With r2SCAN+U, we obtain for NiGeF$_{4}$ [Pmn2$_{1}$] an average electron effective mass of 5.60 mₑ. With r2SCAN+rVV10, we obtain for BiK2RbSe3 [P213] an average electron effective mass of 3.40 mₑ. With r2SCAN+rVV10, we obtain for Nd$_{3}$AgSiSe$_{7}$ [P6$_{3}$] an average electron effective mass of 0.85 mₑ. Calculations on InGeI2Br [Cm] with r2SCAN yield an average electron effective mass of 0.44 mₑ.